Computed values

## intermetallic Y3RuGa (space group Fmmm)
r2SCAN results
absorption of a small sphere in water (400 to 700 nm): 15 μm²/μm³
absorption of a small sphere in water (700 to 1350 nm): 5.6 μm²/μm³

## PaTmN2Se (space group I4mm)
r2SCAN results
electron mass (in the ab plane): 1.2 m_e
electron mass (along c): 3.2 m_e

## barium silver fluoride BaAgF6 (space group P-1)
r2SCAN results
elastic constant (C11): 83.1 GPa
elastic constant (C12): 30.1 GPa
elastic constant (C13): 27.9 GPa
elastic constant (C22): 54.2 GPa
elastic constant (C23): 37.2 GPa
elastic constant (C33): 64.7 GPa

## intermetallic CaLaYCu6 (space group P6/mmm)
PBEsol+U results
volume: 18.7 Å³/atom